When Ta8Cr in No. 139 is calculated with r2SCAN, the bulk modulus B is 206 GPa.